Calculated properties

1. KMo₃Te₃ (P6₃/m): r²SCAN+rVV10 cell volume (14 atoms) 369.3 Å³
2. Ti4TaAl5 (P4/mmm): PET-OMat-S (machine-learned potential) cell volume (10 atoms) 163.5 Å³, volume per atom 16.35 Å³
3. CSe (Pnma): rev-vdW-DF2 volume of the conventional unit cell 206.0 Å³, number of atoms in the cell 8
4. BaNpMoO6 (P312): DFT (r2SCAN) unit cell volume 151.2 Å³, number of atoms in the cell 9